Computed values

Calculations on ZnCuPtSr (space group R3m) with DFT (PBEsol) yield a lowest zone-center optical phonon frequency (negative if imaginary) of 69.84 cm-1.
With hybrid DFT (HSE06), we obtain for Au2ZnSiSe2S2 (space group C2) (remark: doubtful: it relaxed to a cell whose proportions differ from the given one's by over 8%) a lowest zone-center optical phonon frequency (negative if imaginary) of 24.88 cm-1.
With DFT (PBEsol), we obtain for SnPbIn2Rb2 (space group P4mm) (+5.4% shear deformation between [001] and [110]) a lowest zone-center optical phonon frequency (negative if imaginary) of 33.41 cm-1.
Calculations on Ni2Pt2Mo (space group C2/m) with DFT (r2SCAN) yield a lowest zone-center optical phonon frequency (negative if imaginary) of 145.9 cm-1.
Calculations on ZrSrF6 (space group Cmme) with DFT (PBEsol) yield a lowest zone-center optical phonon frequency (negative if imaginary) of 23.79 cm-1, a direction-averaged optical dielectric constant of 2.541 and a direction-averaged n(0) of 1.594.
With hybrid DFT (HSE06), we obtain for Cd2Pt3 (space group P-3m1) a lowest zone-center optical phonon frequency (negative if imaginary) of 39.99 cm-1.
Calculations on Al2CaGe2 (space group P-3m1) with DFT (PBEsol) yield a lowest zone-center optical phonon frequency (negative if imaginary) of 89.66 cm-1.
Calculations on ordered In0.6Ga0.4P0.6As0.4 (space group Imm2) with DFT (PBEsol) yield a lowest zone-center optical phonon frequency (negative if imaginary) of 48.31 cm-1.
Calculations on CsLiMnTe2 (space group I-4m2) (+1.6% biaxial strain in the (001) plane) with hybrid DFT (HSE06) (remark: not the ground state) yield a lowest zone-center optical phonon frequency (negative if imaginary) of 42.48 cm-1.
With PET-MAD-S 1.6+D3(BJ) (machine-learned potential), we obtain for IrRbS2 (space group R-3m) a lowest zone-center optical phonon frequency (negative if imaginary) of 82.02 cm-1.
Calculations on ordered Ga0.5Al0.5N (space group R-3m) (pressure: 4.5 GPa) with DFT (r2SCAN) yield a lowest zone-center optical phonon frequency (negative if imaginary) of 200.9 cm-1.
Calculations on LiFeF6 (space group P312) with DFT (r2SCAN) yield a lowest zone-center optical phonon frequency (negative if imaginary) of 129.5 cm-1.
Calculations on SnCdCu2SSe3 (space group Cm) (ε_[010] = +1%, uniaxial) with MACE-MPA-0 (machine-learned potential) yield a lowest zone-center optical phonon frequency (negative if imaginary) of 50.46 cm-1.
With PET-OMAD-S (machine-learned potential), we obtain for MgCdZn2S4 (space group P-42m) (+2% biaxial strain in the (001) plane, other dimensions held) a lowest zone-center optical phonon frequency (negative if imaginary) of 71.39 cm-1.
With HSE06+D3, we obtain for 1T-PtS2 (+1.12% shear deformation between [1-100] and [0001]) a lowest zone-center optical phonon frequency (negative if imaginary) of 326.2 cm-1.
Calculations on SnCu2Te3 (space group Imm2) with DFT-LDA yield a lowest zone-center optical phonon frequency (negative if imaginary) of 44.87 cm-1.